Computed values

| crystal | symmetry | theory | result |
|---|---|---|---|
| SnLuSbO<sub>6</sub> | P312, #149 | DFT-PBEsol | unit cell volume 114.4 Å³; number of atoms in the cell 9 |
| Pb<sub>2</sub>SiGe<sub>2</sub> | R3m, #160 | DFT-r2SCAN | cell volume V (hexagonal axes, Z = 6) 853.5 Å³ |
| Sr3Sc4O9 | R3 | DFT-r2SCAN | cell volume (hexagonal axes) 657.6 Å³; number of formula units Z 3; volume per atom 13.70 Å³ |
| SnGaLi | P6<sub>3</sub>mc, #186 | DFT-r2SCAN | unit cell volume (Z = 6) 382.0 Å³; volume per atom 21.22 Å³ |
| alpha-Ti | P6<sub>3</sub>/mmc, #194 | revPBE | unit cell volume 35.57 Å³; number of atoms in the cell 2 |
| CdZn3S4 | Pm | Stillinger-Weber (force field) | unit cell volume 168.1 Å³; number of formula units Z 1 |
| Zr<sub>6</sub>CN<sub>5</sub> | C2/m, #12 | SevenNet-0 (machine-learned potential) | volume of the unit cell 298.7 Å³; number of atoms in the cell 24; volume per atom 12.45 Å³ |
| CuAu-ordered AlCuS<sub>2</sub> | - | DFT-PBEsol | volume of the conventional unit cell (4 atoms) 72.09 Å³; volume per atom 18.02 Å³ |
| Hf<sub>2</sub>AgLaO<sub>6</sub> | P4/mmm, #123 | MACE-MPA-0 (machine-learned potential) | volume of the conventional unit cell (Z = 1) 138.7 Å³; volume per atom 13.87 Å³ |
| TiGeO<sub>4</sub> | I4<sub>1</sub>md, #109 | DFT-r2SCAN | volume of the unit cell (Z = 4) 237.1 Å³; volume per atom 9.880 Å³ |
| ordered Hf<sub>0.5</sub>Zr<sub>0.25</sub>Ti<sub>0.25</sub>O<sub>2</sub> | R3m, #160 | PET-OMat-S (machine-learned potential) | volume of the conventional unit cell (hexagonal axes, 36 atoms) 381.5 Å³; volume per atom 10.60 Å³ |
| PbCaF<sub>4</sub> | Fd-3m, #227 | DFT-HSE06 | conventional cell volume 1500 Å³; number of formula units Z 16; volume per atom 15.62 Å³ |
| Mg<sub>5</sub>TeSe<sub>3</sub>S | Cm, #8 | HSE06+D3 | cell volume 397.2 Å³; number of formula units Z 2 |
| SnCu<sub>3</sub> | P6<sub>3</sub>/mmc, #194 | DFT-r2SCAN | volume of the conventional unit cell 112.3 Å³; number of atoms in the cell 8 |
| HgAgSI | Pna2<sub>1</sub>, #33 | r²SCAN+rVV10 | volume of the unit cell 463.4 Å³; number of atoms in the cell 16 |
| Cd3SSeTe | P3m1 | PET-OMat-S+D3(BJ) (machine-learned potential) | unit cell volume 352.4 Å³; number of atoms in the cell 12 |